According to a learned potential, glassy silicon yttrium aluminum oxynitride (Si0.5Y0.35Al0.15O1.524N0.151) has a density ρ of 3.542 g/cc, a number density (ρN) of 75.370 atoms/nm³ and a ⟨CN_cation⟩ of 4.940.